| crystal | symmetry | case | method | ⟨mh*⟩ (HSE06) [m_0] |
|---|---|---|---|---|
| ZnIn2SnN4 | Pmn21, #31 | carriers: holes | HSE06 with spin-orbit coupling where it matters, averaged at 300 K | 1.48 |
| Zn4In3AlP4Te4 | R3m, #160 | carriers: both | HSE06 with spin-orbit coupling where it matters, averaged at 300 K | 0.35 |